First-principles data

Formula & Space group & Case & Theory & Median free path ℓ of the phonons that carry heat [nm] & Thermal-conductivity-weighted median phonon group velocity [km s⁻¹] & τ_median of heat-conducting phonons [ps] \\
\hline
cubic Ti-Ru-Ir-Ga compound TiRuIrGa & F-43m & 600 K & r2SCAN meta-GGA & 19 & 2.7 & 7.2 \\
HfTeSe & C2/m & at 600 K & r2SCAN+rVV10 & 28 & 1.8 & 11 \\
rhombohedral SrZnO2 (strontium zinc oxide) & R-3m & 600 K & r2SCAN meta-GGA & 18 & 2.6 & 6.3 \\
orthorhombic ordered Mg0.25Zn0.75O & Pmn21 & 600 K & r2SCAN meta-GGA & 55 & 2.8 & 18 \\
triclinic PrB2O4Cl & P-1 & 600 K & r2SCAN meta-GGA & 2.1 & 3.8 & 0.55 \\
tetragonal NbAs (niobium arsenide) & I41md & 600 K & r2SCAN meta-GGA & 29 & 3.0 & 11 \\
orthorhombic BaGdCuTe3 (barium gadolinium copper telluride) & Cmcm & 600 K & r2SCAN+rVV10 & 7.7 & 1.6 & 4.9 \\
fergusonite LuNbO4 & C2/c & 300 K & r2SCAN meta-GGA & 19 & 2.9 & 5.9 \\